- Co2FeSe3 [No. 167]: r²SCAN+rVV10 calculated band gap E_g 0.00 eV
- Co2O(PO4) [No. 15]: r²SCAN+U vibrational contribution to the free energy at 50 K 83 meV atom⁻¹, vibrational contribution to the free energy at 100 K 82 meV atom⁻¹, vibrational contribution to the free energy at 200 K 74 meV atom⁻¹, vibrational contribution to the free energy at 298 K 61 meV atom⁻¹, vibrational contribution to the free energy at 600 K -15 meV atom⁻¹, vibrational contribution to the free energy at 1000 K -168 meV atom⁻¹
- KTa2Te4 [C2/m]: r²SCAN+rVV10 real part ε_1 of the complex permittivity for 633 nm light 8.4, absorptive part ε_2 of the complex permittivity for 633 nm light 6.5
- C15H11BF2N2 [No. 15]: r²SCAN+rVV10 shifted to the HSE06 gap refractive index (589 nm, 16° from c) 1.65, refractive index n_b at 589 nm 2.08, n (λ = 589 nm, E at 28° to a) 3.34